Calculated properties

* grandidierite (Al₃BMgO₉Si): DFT-r2SCAN S_vib(50 K) 3 J/(mol K), S_vib(100 K) 24 J/(mol K), S_vib(200 K) 94 J/(mol K), S_vib(298 K) 172 J/(mol K), S_vib(600 K) 366 J/(mol K), S_vib(1000 K) 538 J/(mol K)
* hexagonal AlC₂GeTa₄ (#187): DFT-r2SCAN E_above_hull 37 meV atom⁻¹, crystal binding energy relative to isolated atoms 7.36 eV atom⁻¹, density of states at the Fermi level 0.33 per eV per atom, Sommerfeld constant without mass enhancement 6.16 mJ/(mol K²), mass density 12.38 g/cm³, formation energy with SOC -0.541 eV atom⁻¹
* K6MgCl8 (Fm-3m): r2SCAN, harmonic band-edge frequency ratio f_upper/f_lower of the first phononic bandgap calculated with r2SCAN (1 if no gap exists) 1.14, r2SCAN ZPE 24.7 meV atom⁻¹, lattice vibrational entropy (r2SCAN, T = 298 K) 580 J/(mol K)
* monoclinic Co₆CuIr₂Ru₆ (#8): PBEsol+DMFT (remark: not the ground state) electronic specific-heat coefficient γ 81.69 mJ/(mol K²)
* tetragonal RhTi₂ (#139): DFT-r2SCAN heat capacity at 50 K and constant volume 10.8 J/(mol K), heat capacity at 100 K and constant volume 37.2 J/(mol K), heat capacity at 200 K and constant volume 61.2 J/(mol K), heat capacity at 298 K and constant volume 68.1 J/(mol K), heat capacity at 600 K and constant volume 73.2 J/(mol K), heat capacity at 1000 K and constant volume 74.1 J/(mol K)
* monoclinic AlFeGa₂Ir₂Zr₃ (#8): DFT-r2SCAN E_above_hull 55 meV atom⁻¹, crystal binding energy relative to isolated atoms 5.79 eV atom⁻¹, density of states at the Fermi level 0.26 per eV per atom, Sommerfeld constant without mass enhancement 5.58 mJ/(mol K²), mass density 9.67 g/cm³, formation energy with SOC -0.757 eV atom⁻¹
* orthorhombic NdNiSi₃ (#65): r2SCAN, harmonic, at constant volume r²SCAN-calculated harmonic lattice heat capacity C_v at 298 K 110.5 J/(mol K)
* orthorhombic iron dicarbide (FeC2) (#71): PBEsol+DMFT electronic specific-heat coefficient γ 1.476 mJ/(mol K²)